First-principles data

HSE06 + SOC run on rock-salt tin monosulfide finished: S (undoped, 300 K) = -47 uV/K, S (undoped, 600 K) = -25 uV/K, S (undoped, 900 K) = -13 uV/K
DFT-r2SCAN run on Sn2NiBa (Cmcm) finished: computed bandgap = 0.0 eV
DFT-PBEsol run on Ba2SrCaSb2 (P-4m2) finished: lowest optical-branch frequency at the BZ center (negative for an imaginary mode) = 41.29 1/cm
r2SCAN+rVV10 run on tungsten ditelluride (P-6m2) finished: energy above hull (E_hull) = 65 meV atom⁻¹, energy of cohesion = 4.52 eV/atom, D_calc = 8.59 g cm⁻³, DFT+SOC formation energy = -0.019 eV/atom [experiment: WTe2 (Pmn21): formation enthalpy = -38 kJ/mol (single crystal, 298.15 K, fluorine combustion calorimetry); WTe2 (orthorhombic, Pmn21): density = 9.43 g/cm³ (298 K)]
r2SCAN+rVV10 run on KAtBr2 (R-3m) finished: electron DOS effective mass = 0.87 m_0, conduction-band effective DOS at 300 K = 2e+19 cm⁻³, splitting between the lowest and second-lowest conduction bands = 2.56 eV, effective mass of holes = 2.6 m_0, valence-band density-of-states effective mass = 3.8 m_0, Nv at 300 K = 1.9e+20 cm⁻³
r2SCAN+rVV10 run on MgPd(110) on Si3Ge(112) [diamond structure (110)] finished: shortest distance across the interface = 2.40 Å, interface dipole potential = -0.76 eV
DFT-r2SCAN run on Ga4Au3La (P4/mmm) finished: interband ε2 at 0.5 eV = 74, interband ε2 at 0.75 eV = 43, interband ε2 at 1 eV = 28, interband ε2 at 1.25 eV = 25, interband ε2 at 1.5 eV = 18, interband ε2 at 2 eV = 20
r2SCAN+U run on FeLi4AsO6 (C2) finished: Vzz at the Fe nucleus = 2.77 ×10²¹ V/m², EFG asymmetry parameter η at the Fe site = 0.22, Vzz at the As nucleus = -1.02 ×10²¹ V/m², EFG asymmetry parameter η at the As site = 0.00, modulus of the arsenic nuclear quadrupole coupling e²Qq/h = 7.68 MHz, highest NQR transition frequency for As = 3.84 MHz